First-principles data

GGA-PBEsol run on Al4InSb5 (R3m) finished: lowest optical phonon at the zone centre (negative if imaginary) = 29.66 cm⁻¹
MACE-MPA-0 (machine-learned potential) run on CrTiNa2S4 (P2/m), on the lattice of Na2TiCrSe4 finished: lowest optical phonon at the zone centre (negative if imaginary) = 35.64 cm⁻¹
SevenNet-l3i5 (machine-learned potential) run on Ba2CaSnTe4 (P2/m) finished: lowest optical phonon at the zone centre (negative if imaginary) = 21.01 cm⁻¹
SevenNet-0 (machine-learned potential) run on InGeGaTe3 (P3m1) finished: lowest optical phonon at the zone centre (negative if imaginary) = 23.60 cm⁻¹
r²SCAN run on MgIn2S4 (P-42m) finished: lowest optical phonon at the zone centre (negative if imaginary) = 67.64 cm⁻¹
GGA-PBEsol run on GaSrPO (P3m1) finished: lowest optical phonon at the zone centre (negative if imaginary) = 102.6 cm⁻¹, mean electronic relative permittivity = 7.214, long-wavelength refractive index (mean over directions) = 2.686, birefringence (extraordinary less ordinary index) = -0.636
rVV10 run on GeAs2Te4 (R-3m), -3.6% uniaxial strain along [1-100] finished: lowest optical phonon at the zone centre (negative if imaginary) = -73.33 cm⁻¹
r²SCAN run on ZnGaAlS2O2 (C2), +2% biaxial strain in the (001) plane finished: lowest optical phonon at the zone centre (negative if imaginary) = 102.3 cm⁻¹
GGA-PBEsol run on Hg5SSe4 (R3m) finished: lowest optical phonon at the zone centre (negative if imaginary) = 16.98 cm⁻¹, mean lattice thermal conductivity at 300 K = 0.910 W/(m K), lattice thermal conductivity across the c axis at 300 K = 0.970 W/(m K), mean lattice thermal conductivity at 300 K with a single isotope of each element = 0.913 W/(m K)
GGA-PBEsol run on CaAl2GaSi (I4mm), on the lattice of BaAl2GaSi finished: lowest optical phonon at the zone centre (negative if imaginary) = 89.76 cm⁻¹
GGA-PBEsol run on Cu2GeSTe2 (Imm2), +1.5% uniaxial strain along [001] finished: lowest optical phonon at the zone centre (negative if imaginary) = 51.22 cm⁻¹
HSE06+D3 run on In2TeSe (Cm), +1% uniaxial strain along [010] finished: lowest optical phonon at the zone centre (negative if imaginary) = 61.00 cm⁻¹
r²SCAN run on ScBi2SbS6 (P1) finished: lowest optical phonon at the zone centre (negative if imaginary) = 36.62 cm⁻¹, mean electronic relative permittivity = 8.996, long-wavelength refractive index (mean over directions) = 2.999
LDA run on RbKLi2Se2 (P4mm), -3% biaxial strain in the (110) plane finished: lowest optical phonon at the zone centre (negative if imaginary) = 79.33 cm⁻¹, mean electronic relative permittivity = 4.315, long-wavelength refractive index (mean over directions) = 2.077
GGA-PBEsol run on GaBP2 (P3m1) finished: lowest optical phonon at the zone centre (negative if imaginary) = 67.48 cm⁻¹
GGA-PBEsol run on PdWHf2 (P4/mmm), +3% uniaxial strain along [110] finished: lowest optical phonon at the zone centre (negative if imaginary) = 86.56 cm⁻¹